CsFe2Se3 (Cmcm), (010) surface, ending in Cs over Se, from the bulk band edges; HSE06 hybrid DFT; surface IP 5.19 eV
F5 S2 Si1 (C2/m, monoclinic); r2SCAN+D3(BJ); volume 14.2 A^3/atom
Al1 H3 K1 (Imm2, orthorhombic); r2SCAN meta-GGA; calculated smallest valence-to-conduction band separation at the same k-point 3.43 eV
Y5Co2Al (I4/mcm); r2SCAN meta-GGA; largest spin magnetic moment in an atom-centered sphere 1.41 μ_B; stabilization energy of the best altermagnetic state over the best competing magnetic state -34 meV per magnetic atom
Ac2 Br2 Ge1 (R-3m, rhombohedral); r2SCAN+rVV10; volume 36.7 A^3/atom
Cu2 Mg2 P4 Sr3 (P-3m1, trigonal); PET-OMAD-S (machine-learned potential); elastic constant C44 44.23 GPa; ν_H 0.212; aggregate compressional wave velocity V_P 5.445 km/s; transverse sound velocity v_t of the polycrystalline aggregate 3.291 km/s; Debye temperature Θ_D from the average sound velocity 391.6 K
Ge1 N1 Sc4 Sn1 (Cmcm, orthorhombic); r2SCAN meta-GGA; stiffness matrix element C44 36.0 GPa; stiffness matrix element C55 78.9 GPa; stiffness matrix element C66 36.6 GPa
S3 Se1 U2 (R-3m, rhombohedral); r2SCAN+rVV10; net spin moment with SOC 3.77 μB per formula unit